Computed values

r²SCAN predicts that LaNiPtZn (space group R3m, no. 160) has a real permittivity ε′ at 633 nm of -5.7 and an imaginary part of the dielectric constant at a wavelength of 633 nm of 20.
r²SCAN predicts that IrPtGe2 (space group Pmn21) has a real permittivity ε′ at 633 nm of 13 and an imaginary part of the dielectric constant at a wavelength of 633 nm of 20.
r²SCAN predicts that Ti$_{5}$S$_{2}$ (space group C2/c, no. 15) has a real permittivity ε′ at 633 nm of 0.10 and an imaginary part of the dielectric constant at a wavelength of 633 nm of 24.
r²SCAN gives Y2Rh5GeB2 (space group P4/mbm) a real permittivity ε′ at 633 nm of 6.7 and an imaginary part of the dielectric constant at a wavelength of 633 nm of 18.
r²SCAN predicts that Ca2Ni4GeSi (space group P-3m1) has a real permittivity ε′ at 633 nm of -2.4 and an imaginary part of the dielectric constant at a wavelength of 633 nm of 9.9.
r²SCAN predicts that Y$_{2}$Pd$_{4}$SnGe$_{3}$ (space group P$\bar{4}$m2, no. 115) has a real permittivity ε′ at 633 nm of -7.1 and an imaginary part of the dielectric constant at a wavelength of 633 nm of 11.
r²SCAN predicts that Li$_{2}$Pt$_{3}$B (space group P4$_{3}$32, no. 212) has a real permittivity ε′ at 633 nm of -5.9 and an imaginary part of the dielectric constant at a wavelength of 633 nm of 18.
r²SCAN predicts that ScHfNiSi$_{2}$ (space group C2/m, no. 12) has a real permittivity ε′ at 633 nm of 5.9 and an imaginary part of the dielectric constant at a wavelength of 633 nm of 19.
r²SCAN predicts that Pd$_{2}$CuAl (space group I4/mmm, no. 139) has a real permittivity ε′ at 633 nm of -6.8 and an imaginary part of the dielectric constant at a wavelength of 633 nm of 15.
r²SCAN predicts that Mg$_{3}$PtSn (space group C2/m, no. 12) has a real permittivity ε′ at 633 nm of -3.7 and an imaginary part of the dielectric constant at a wavelength of 633 nm of 17.
r2SCAN+rVV10 gives LaAgSb (space group P6$_{3}$/mmc, no. 194) a real permittivity ε′ at 633 nm of 13 and an imaginary part of the dielectric constant at a wavelength of 633 nm of 21.
r²SCAN predicts that Ti$_{2}$ZnGa (space group Fm$\bar{3}$m, no. 225) has a real permittivity ε′ at 633 nm of -1.9 and an imaginary part of the dielectric constant at a wavelength of 633 nm of 22.
r²SCAN gives Ca$_{2}$Au$_{3}$In$_{4}$Ge$_{2}$ (space group Cmmm, no. 65) a real permittivity ε′ at 633 nm of -3.4 and an imaginary part of the dielectric constant at a wavelength of 633 nm of 18.
r²SCAN predicts that ZnAl14Si (space group Amm2) has a real permittivity ε′ at 633 nm of -61 and an imaginary part of the dielectric constant at a wavelength of 633 nm of 25.
r²SCAN gives TaV6Mo5 (space group Cmmm) a real permittivity ε′ at 633 nm of -0.28 and an imaginary part of the dielectric constant at a wavelength of 633 nm of 28.
r²SCAN predicts that Sr3Ga3Al (space group C2/m) has a real permittivity ε′ at 633 nm of 0.23 and an imaginary part of the dielectric constant at a wavelength of 633 nm of 18.
r²SCAN predicts that CaAlAs (space group Pnma, no. 62) has a real permittivity ε′ at 633 nm of 14 and an imaginary part of the dielectric constant at a wavelength of 633 nm of 10.
r²SCAN gives SrCa2Ag2Al7 (space group R-3m) a real permittivity ε′ at 633 nm of -6.9 and an imaginary part of the dielectric constant at a wavelength of 633 nm of 21.
r²SCAN predicts that La$_{4}$Ag$_{3}$Ga (space group P4/mmm, no. 123) has a real permittivity ε′ at 633 nm of -4.8 and an imaginary part of the dielectric constant at a wavelength of 633 nm of 15.
r²SCAN gives BaRh6As4 (space group P-6m2) a real permittivity ε′ at 633 nm of 6.8 and an imaginary part of the dielectric constant at a wavelength of 633 nm of 22.
r²SCAN predicts that LaCoRuGe2 (space group I-4m2) has a real permittivity ε′ at 633 nm of 3.3 and an imaginary part of the dielectric constant at a wavelength of 633 nm of 16.
r²SCAN predicts that La$_{4}$MgZn$_{2}$Ga (space group R$\bar{3}$m, no. 166) has a real permittivity ε′ at 633 nm of -3.8 and an imaginary part of the dielectric constant at a wavelength of 633 nm of 24.
r²SCAN predicts that SrMgPdZn$_{2}$ (space group Imm2, no. 44) has a real permittivity ε′ at 633 nm of -16 and an imaginary part of the dielectric constant at a wavelength of 633 nm of 10.
r²SCAN predicts that La2Cu3Ge (space group Fmmm) has a real permittivity ε′ at 633 nm of -5.6 and an imaginary part of the dielectric constant at a wavelength of 633 nm of 16.
r²SCAN gives Cu2Ge (space group P-62m) a real permittivity ε′ at 633 nm of -4.8 and an imaginary part of the dielectric constant at a wavelength of 633 nm of 19.
r²SCAN gives Sc$_{5}$Ir$_{4}$Pt (space group P4/mmm, no. 123) a real permittivity ε′ at 633 nm of -8.1 and an imaginary part of the dielectric constant at a wavelength of 633 nm of 11.
r²SCAN gives CaCu4As2 (space group R-3m) a real permittivity ε′ at 633 nm of 9.7 and an imaginary part of the dielectric constant at a wavelength of 633 nm of 22.
r²SCAN gives YbMgAu (space group Pnma, no. 62) a real permittivity ε′ at 633 nm of -10 and an imaginary part of the dielectric constant at a wavelength of 633 nm of 15.
r²SCAN predicts that La$_{2}$RuAu (space group P2/m, no. 10) has a real permittivity ε′ at 633 nm of -1.1 and an imaginary part of the dielectric constant at a wavelength of 633 nm of 27.
r²SCAN gives Mg$_{4}$Zn$_{3}$Ga (space group R$\bar{3}$m, no. 166) a real permittivity ε′ at 633 nm of -26 and an imaginary part of the dielectric constant at a wavelength of 633 nm of 7.7.
r²SCAN predicts that NbVPd (space group P$\bar{1}$, no. 2) has a real permittivity ε′ at 633 nm of -3.5 and an imaginary part of the dielectric constant at a wavelength of 633 nm of 31.
r²SCAN predicts that Hf$_{4}$C$_{3}$N (space group Pm$\bar{3}$m, no. 221) has a real permittivity ε′ at 633 nm of 3.7 and an imaginary part of the dielectric constant at a wavelength of 633 nm of 8.8.